* ZnPdTi4 (P4/mmm, tetragonal): r2SCAN meta-GGA ρa(300 K) 31 μΩ-cm, ρc(300 K) 60 μΩ-cm
* Ga2Y2Te (R-3m, rhombohedral): r2SCAN meta-GGA ρa(300 K) 26 μΩ-cm, ρc(300 K) 32 μΩ-cm
* MgPt5As (P4/mmm): r2SCAN meta-GGA ρa(300 K) 15 μΩ-cm, ρc(300 K) 16 μΩ-cm
* Ge5Te6 (R-3m, rhombohedral): PBEsol + SOC ρa(300 K) 55 μΩ-cm, ρc(300 K) 76 μΩ-cm
* Sn2Rh2Ba (I4/mmm, tetragonal): PBEsol + SOC ρa(300 K) 39 μΩ-cm, ρc(300 K) 17 μΩ-cm
* Ga2Ta3 (P4/mbm, tetragonal): r2SCAN meta-GGA ρa(300 K) 25 μΩ-cm, ρc(300 K) 11 μΩ-cm
* Mn2Ga5 (P4/mbm): DFT (PBEsol) ρa(300 K) 36 μΩ-cm, ρc(300 K) 33 μΩ-cm